First-principles data

formula; symmetry; theory; result
yttrium monoxide; R-3m; r2SCAN meta-GGA; "Y 4d projected DOS at the Fermi level (states/eV per Y atom) 0.31; O 2p projected DOS at the Fermi level (states/eV per O atom) 0.013"
SnZnLa2; P21/m; r2SCAN meta-GGA; "La 5d projected DOS at the Fermi level (states/eV per La atom) 0.91; La 4f projected DOS at the Fermi level (states/eV per La atom) 0.071; Zn 3d projected DOS at the Fermi level (states/eV per Zn atom) 0.009; Sn 5s projected DOS at the Fermi level (states/eV per Sn atom) 0.013; Sn 5p projected DOS at the Fermi level (states/eV per Sn atom) 0.24"
PtRhW2; Pmm2; r2SCAN meta-GGA; "W 5d projected DOS at the Fermi level (states/eV per W atom) 0.53; Rh 4d projected DOS at the Fermi level (states/eV per Rh atom) 0.35; Pt 5d projected DOS at the Fermi level (states/eV per Pt atom) 0.22"
ZnAg2MgY4; R-3m; r2SCAN meta-GGA; "Y 4d projected DOS at the Fermi level (states/eV per Y atom) 1.13; Ag 4d projected DOS at the Fermi level (states/eV per Ag atom) 0.080; Zn 3d projected DOS at the Fermi level (states/eV per Zn atom) 0.012"
TiCu3Se4; P-43m; r2SCAN meta-GGA; "Cu 3d projected DOS at the Fermi level (states/eV per Cu atom) 1.09; Ti 3d projected DOS at the Fermi level (states/eV per Ti atom) 0.89; Se 4p projected DOS at the Fermi level (states/eV per Se atom) 1.09"
AlZn2Ti; P4/mmm; r2SCAN meta-GGA; "Ti 3d projected DOS at the Fermi level (states/eV per Ti atom) 1.02; Zn 3d projected DOS at the Fermi level (states/eV per Zn atom) 0.012; Al 3p projected DOS at the Fermi level (states/eV per Al atom) 0.15"
LaAu2Sn3; C2/m; r2SCAN meta-GGA; "La 5d projected DOS at the Fermi level (states/eV per La atom) 0.41; La 4f projected DOS at the Fermi level (states/eV per La atom) 0.091; Au 5d projected DOS at the Fermi level (states/eV per Au atom) 0.074; Sn 5s projected DOS at the Fermi level (states/eV per Sn atom) 0.041; Sn 5p projected DOS at the Fermi level (states/eV per Sn atom) 0.28"
Ag2PtPd2; R-3m; r2SCAN meta-GGA; "Pd 4d projected DOS at the Fermi level (states/eV per Pd atom) 0.94; Pt 5d projected DOS at the Fermi level (states/eV per Pt atom) 1.23; Ag 4d projected DOS at the Fermi level (states/eV per Ag atom) 0.041"
Al5Pd3La; Cmcm; r2SCAN meta-GGA; "La 5d projected DOS at the Fermi level (states/eV per La atom) 0.76; La 4f projected DOS at the Fermi level (states/eV per La atom) 0.095; Pd 4d projected DOS at the Fermi level (states/eV per Pd atom) 0.15; Al 3p projected DOS at the Fermi level (states/eV per Al atom) 0.31"
Cr2Y2Ge2C; C2/m; r2SCAN meta-GGA; "Y 4d projected DOS at the Fermi level (states/eV per Y atom) 0.37; Cr 3d projected DOS at the Fermi level (states/eV per Cr atom) 0.46; Ge 4s projected DOS at the Fermi level (states/eV per Ge atom) 0.013; Ge 4p projected DOS at the Fermi level (states/eV per Ge atom) 0.12; C 2p projected DOS at the Fermi level (states/eV per C atom) 0.046"
Ba6Ru3O14; P3; r2SCAN meta-GGA; "Ba 5d projected DOS at the Fermi level (states/eV per Ba atom) 0.048; Ru 4d projected DOS at the Fermi level (states/eV per Ru atom) 1.49; O 2p projected DOS at the Fermi level (states/eV per O atom) 0.28"
Sn8PtLa4; Pmm2; r2SCAN meta-GGA; "La 5d projected DOS at the Fermi level (states/eV per La atom) 0.42; La 4f projected DOS at the Fermi level (states/eV per La atom) 0.064; Pt 5d projected DOS at the Fermi level (states/eV per Pt atom) 0.18; Sn 5s projected DOS at the Fermi level (states/eV per Sn atom) 0.024; Sn 5p projected DOS at the Fermi level (states/eV per Sn atom) 0.28"
CuPaP2; I4/mmm; r2SCAN meta-GGA; "Pa 6d projected DOS at the Fermi level (states/eV per Pa atom) 0.37; Pa 5f projected DOS at the Fermi level (states/eV per Pa atom) 1.90; Cu 3d projected DOS at the Fermi level (states/eV per Cu atom) 0.058; P 3p projected DOS at the Fermi level (states/eV per P atom) 0.10"
Ga2CuLu; Cmcm; r2SCAN meta-GGA; "Lu 5d projected DOS at the Fermi level (states/eV per Lu atom) 0.62; Lu 4f projected DOS at the Fermi level (states/eV per Lu atom) 0.002; Cu 3d projected DOS at the Fermi level (states/eV per Cu atom) 0.13; Ga 4s projected DOS at the Fermi level (states/eV per Ga atom) 0.055; Ga 4p projected DOS at the Fermi level (states/eV per Ga atom) 0.23"
Fe14WSi; Cmmm; r2SCAN meta-GGA; "W 5d projected DOS at the Fermi level (states/eV per W atom) 0.69; Fe 3d projected DOS at the Fermi level (states/eV per Fe atom) 0.52; Si 3p projected DOS at the Fermi level (states/eV per Si atom) 0.16"
Co4La8Ca; C2/m; r2SCAN meta-GGA; "Ca 3d projected DOS at the Fermi level (states/eV per Ca atom) 0.69; La 5d projected DOS at the Fermi level (states/eV per La atom) 0.75; La 4f projected DOS at the Fermi level (states/eV per La atom) 0.063; Co 3d projected DOS at the Fermi level (states/eV per Co atom) 0.22"
InPd5Mn2; Pbam; r2SCAN meta-GGA; "Mn 3d projected DOS at the Fermi level (states/eV per Mn atom) 0.12; Pd 4d projected DOS at the Fermi level (states/eV per Pd atom) 0.12; In 5s projected DOS at the Fermi level (states/eV per In atom) 0.065; In 5p projected DOS at the Fermi level (states/eV per In atom) 0.30"
MgNi2O5; Cmcm; r2SCAN+U; "Ni 3d projected DOS at the Fermi level (states/eV per Ni atom) 0.17; O 2p projected DOS at the Fermi level (states/eV per O atom) 0.14"
Zr7Co2Au2; Imm2; r2SCAN meta-GGA; "Zr 4d projected DOS at the Fermi level (states/eV per Zr atom) 0.87; Co 3d projected DOS at the Fermi level (states/eV per Co atom) 0.47; Au 5d projected DOS at the Fermi level (states/eV per Au atom) 0.093"
Fe5B2; Cmmm; r2SCAN meta-GGA; "Fe 3d projected DOS at the Fermi level (states/eV per Fe atom) 0.36; B 2p projected DOS at the Fermi level (states/eV per B atom) 0.17"
Pb3Sr2; P4/mbm; r2SCAN meta-GGA; "Sr 4d projected DOS at the Fermi level (states/eV per Sr atom) 0.33; Pb 6s projected DOS at the Fermi level (states/eV per Pb atom) 0.057; Pb 6p projected DOS at the Fermi level (states/eV per Pb atom) 0.53"
AuRu2Nb; P4/mmm; r2SCAN meta-GGA; "Nb 4d projected DOS at the Fermi level (states/eV per Nb atom) 0.21; Ru 4d projected DOS at the Fermi level (states/eV per Ru atom) 0.79; Au 5d projected DOS at the Fermi level (states/eV per Au atom) 0.14"
InZnYLa; F-43m; r2SCAN meta-GGA; "La 5d projected DOS at the Fermi level (states/eV per La atom) 1.22; La 4f projected DOS at the Fermi level (states/eV per La atom) 0.10; Y 4d projected DOS at the Fermi level (states/eV per Y atom) 1.31; Zn 3d projected DOS at the Fermi level (states/eV per Zn atom) 0.012; In 5s projected DOS at the Fermi level (states/eV per In atom) 0.030; In 5p projected DOS at the Fermi level (states/eV per In atom) 0.15"
Rh3Sb; P63/mmc; r2SCAN meta-GGA; "Rh 4d projected DOS at the Fermi level (states/eV per Rh atom) 0.84; Sb 5s projected DOS at the Fermi level (states/eV per Sb atom) 0.032; Sb 5p projected DOS at the Fermi level (states/eV per Sb atom) 0.15"
Zn3Pd12Mo; P4/mmm; r2SCAN meta-GGA; "Mo 4d projected DOS at the Fermi level (states/eV per Mo atom) 0.94; Pd 4d projected DOS at the Fermi level (states/eV per Pd atom) 0.74; Zn 3d projected DOS at the Fermi level (states/eV per Zn atom) 0.012"
Hf8C3N3S2; P-3m1; r2SCAN meta-GGA; "Hf 5d projected DOS at the Fermi level (states/eV per Hf atom) 0.41; C 2p projected DOS at the Fermi level (states/eV per C atom) 0.15; N 2p projected DOS at the Fermi level (states/eV per N atom) 0.063; S 3p projected DOS at the Fermi level (states/eV per S atom) 0.050"
PdErSi; Pmmn; r2SCAN meta-GGA; "Er 5d projected DOS at the Fermi level (states/eV per Er atom) 0.34; Pd 4d projected DOS at the Fermi level (states/eV per Pd atom) 0.15; Si 3p projected DOS at the Fermi level (states/eV per Si atom) 0.27"
Ti4Ru7Ge6; Im-3m; r2SCAN meta-GGA; "Ti 3d projected DOS at the Fermi level (states/eV per Ti atom) 0.12; Ru 4d projected DOS at the Fermi level (states/eV per Ru atom) 0.13; Ge 4s projected DOS at the Fermi level (states/eV per Ge atom) 0.001; Ge 4p projected DOS at the Fermi level (states/eV per Ge atom) 0.038"
Cr6CaGe6; Amm2; r2SCAN meta-GGA; "Ca 3d projected DOS at the Fermi level (states/eV per Ca atom) 0.13; Cr 3d projected DOS at the Fermi level (states/eV per Cr atom) 0.37; Ge 4s projected DOS at the Fermi level (states/eV per Ge atom) 0.020; Ge 4p projected DOS at the Fermi level (states/eV per Ge atom) 0.14"
RhCo2Sc5; I4/mcm; r2SCAN meta-GGA; "Sc 3d projected DOS at the Fermi level (states/eV per Sc atom) 0.65; Co 3d projected DOS at the Fermi level (states/eV per Co atom) 0.55; Rh 4d projected DOS at the Fermi level (states/eV per Rh atom) 0.15"
Ce2BaRb3S6; C2/m; r2SCAN+rVV10; "Ba 5d projected DOS at the Fermi level (states/eV per Ba atom) 0.014; Ce 5d projected DOS at the Fermi level (states/eV per Ce atom) 0.003; Ce 4f projected DOS at the Fermi level (states/eV per Ce atom) 5.41; S 3p projected DOS at the Fermi level (states/eV per S atom) 0.006"
TiTa5Nb2; I4/mmm; r2SCAN meta-GGA; "Ti 3d projected DOS at the Fermi level (states/eV per Ti atom) 1.86; Ta 5d projected DOS at the Fermi level (states/eV per Ta atom) 1.10; Nb 4d projected DOS at the Fermi level (states/eV per Nb atom) 0.98"